DFT results

1. KAgF5 [C2/m, #12]: DFT (r2SCAN) hyperbolic bandwidth 2.94 eV, ⟨ε2^inter⟩ (800–2500 nm) 0.05
2. Sc6Bi3Sb2Te [C2/m, #12]: r2SCAN+rVV10 density of states at the Fermi energy including spin-orbit interaction 0.27 per eV per atom
3. KPH2S2 [C2/c, #15]: DFT (r2SCAN) me* (DOS) 1.5 m0, NC (300 K) 4.8e+19 cm^-3, energy separation between the two lowest conduction bands 0.00 eV, hole effective mass 3.0 m0, valence band DOS mass 7.3 m0, VB effective density of states at room temperature 5e+20 cm^-3
4. C40 VSi2 [P6_422, #181]: DFT (PBE) net spin moment 0.00 μB/atom
5. FrBrCl [C2/m, #12]: DFT (PBEsol) effective mass of electrons 1.04 m0
6. Ga5P3Se3 [Pmm2]: DFT (r2SCAN) second-order elastic constant C44 41.9 GPa, second-order elastic constant C55 50.8 GPa, second-order elastic constant C66 18.9 GPa
7. Cr2PdAu6 [C2/m]: DFT (r2SCAN) Drude plasma frequency 4.17 eV, Fermi velocity vF (rms) 6.10 ×10⁵ m/s, product of electrical resistivity ρ and carrier mean free path λ 18.6 ×10⁻¹⁶ Ω m², ωp,min 3.60 eV, maximum plasma frequency 4.53 eV, ρλ along the most favorable axis 16.6 ×10⁻¹⁶ Ω m²
8. Na2PdSeS [Cmc2_1, #36]: r2SCAN shifted to the HSE06 gap computed blueshift of the absorption onset from the bandgap 0.59 eV, direct absorption edge (α = 10 μm⁻¹) 2.54 eV, 589 nm absorption coefficient due to k-conserving transitions 0.00 per μm, maximum theoretical PV efficiency for a 0.5-micrometer-thick absorber (direct absorption only) 10.4 %
9. GaAl2N3 [Cmc2_1, #36]: DFT (r2SCAN) atomic volume 10.7 Å^3/atom
10. AlBN2 [P-6m2]: G0W0+BSE binding energy of the first direct exciton 0.452 eV, excitation energy of the lowest-lying bright excitonic state 4.251 eV, BSE refractive index at 589 nm 2.062
11. Ti2AuC [P-3m1, #164]: DFT (r2SCAN) density 8.96 g/cm^3, energy above the convex hull of competing phases 83 meV per atom, cohesion energy 5.78 eV atom⁻¹, total density of states (TDOS) at EF 0.41 per eV per atom
12. Lu3Rh9Sn3Si2 [P-62m, #189]: DFT (r2SCAN) (remark: metallic, and in good metals electrons carry most of the heat) ratio of bulk to shear moduli (K/G) 2.12, compressional wave velocity 5.08 km s⁻¹, vt 2.73 km s⁻¹, Debye sound velocity vD 3.05 km s⁻¹, Debye temperature θD 357 K, κph,min 0.90 W/m-K